Computed values

WHfCN in R3m was studied in DFT (PBEsol), where its unit-cell volume (hexagonal axes, 12 atoms) equals 130.7 Å³ and its volume per atom equals 10.89 Å³. Within DFT-LDA, ZrSc₈N₆ in R3̄ is found to have a unit cell volume (hexagonal axes, Z = 3) of 608.4 Å³ and a volume per atom of 13.52 Å³.